monoclinic AuTaSbS5 in Pm, No. 6 was studied in r2SCAN+rVV10, where its unit cell volume equals 353.8 Å³ and its number of atoms in the cell equals 16.
rhombohedral indium lead antimonide InPbSb in R3m, No. 160 was studied in SOGGA, where its unit cell volume (hexagonal axes, 18 atoms) equals 536.3 Å³.
zinc-blende mercury(II) telluride was studied in PET-OMAD-S (machine-learned potential), where its cell volume equals 277.3 Å³ and its number of atoms in the cell equals 8.
Within r²SCAN, rock-salt cadmium(II) selenide is found to have a volume of the conventional unit cell (Z = 4) of 184.3 Å³ and a volume per atom of 23.04 Å³.
orthorhombic Pt2InBi intermetallic in Pmn21, No. 31 was studied in PBEsol, where its volume of the unit cell (Z = 2) equals 159.4 Å³ and its volume per atom equals 19.93 Å³.
monoclinic C8H7Br2NO in P21/c, No. 14 was studied in r2SCAN+rVV10, where its conventional cell volume equals 853.5 Å³ and its number of atoms in the cell equals 76.
rhombohedral yttrium monoaluminate (YAlO3) in R-3c, No. 167 was studied in PBEsol, where its unit cell volume (hexagonal axes) equals 302.7 Å³ and its number of atoms in the cell equals 30.
Sr3Al2O6 in R-3c was studied in r²SCAN, where its volume of the conventional unit cell (hexagonal axes, 198 atoms) equals 3037 Å³.
monoclinic SrLi2GeS2Se2 in C2, No. 5 was studied in SevenNet-l3i5 (machine-learned potential), where its unit-cell volume equals 370.7 Å³ and its number of atoms in the cell equals 16.
Within r²SCAN, AuI in Cmme is found to have a volume of the unit cell of 279.1 Å³, a number of formula units Z of 4 and a volume per atom of 34.89 Å³.
Within optB88-vdW, CsCl-type caesium iodide in Pm-3m, No. 221 is found to have a unit cell volume of 96.49 Å³ and a number of atoms in the cell of 2.
tetragonal magnesium mercury tin antimonide MgHgSn2Sb4 in I-4, No. 82 was studied in PBEsol, where its unit cell volume equals 1647 Å³, its number of formula units Z equals 6 and its volume per atom equals 34.31 Å³.
hexagonal Fe2CoPt intermetallic in P-6m2, No. 187 was studied in PBEsol, where its cell volume V (Z = 1) equals 49.38 Å³ and its volume per atom equals 12.34 Å³.
trigonal HgMg3STe3 in P3m1, No. 156 was studied in HSE06, where its cell volume V equals 249.6 Å³ and its number of formula units Z equals 1.
trigonal potassium rubidium zirconium fluoride KRbZrF6 in P-3m1, No. 164 was studied in vdW-DF, where its cell volume V (18 atoms) equals 325.3 Å³.
hexagonal gold antimonide AuSb in P63/mmc, No. 194 was studied in PBEsol, where its conventional cell volume equals 92.51 Å³, its number of formula units Z equals 2 and its volume per atom equals 23.13 Å³.